Calculated properties

Compound, Space group, Theory, Result
cubic La4AlTe3, Pm-3m, r2SCAN meta-GGA, unit-cell volume 272.3 Å³; number of formula units Z 1
orthorhombic HfZr2O6, Immm, DFT (PBEsol), unit cell volume 193.4 Å³; number of formula units Z 2; volume per atom 10.74 Å³
monoclinic germanium disulfide (GeS2), P21/c, HSE06+D3, cell volume (12 atoms) 306.6 Å³
hexagonal Si2CGe, P-6m2, rVV10, volume of the conventional unit cell (4 atoms) 88.75 Å³; volume per atom 22.19 Å³
IrSi, P21/c, optPBE-vdW, unit-cell volume 114.7 Å³; number of atoms in the cell 8; volume per atom 14.34 Å³
monoclinic AlNF, C2/m, optB86b-vdW, cell volume V (Z = 4) 254.6 Å³; volume per atom 21.22 Å³
Na2IBr, P4/mmm, PET-OMat-S (machine-learned potential), volume of the conventional unit cell 126.0 Å³; number of formula units Z 1
cubic HfIrSn, F-43m, r2SCAN meta-GGA, conventional cell volume 253.9 Å³; number of atoms in the cell 12; volume per atom 21.16 Å³
orthorhombic In2Ga2P3Sb, Amm2, DFT (PBEsol), volume of the conventional unit cell 395.5 Å³; number of formula units Z 2
tetragonal Ti2Si3C5, I-4m2, r2SCAN meta-GGA, unit cell volume (Z = 2) 228.3 Å³; volume per atom 11.42 Å³
GeSc2Te4, I-4m2, RPBE, cell volume V 432.0 Å³; number of atoms in the cell 14
tetragonal HfZr2Si2, P4/mbm, r2SCAN meta-GGA, unit cell volume 184.8 Å³; number of formula units Z 2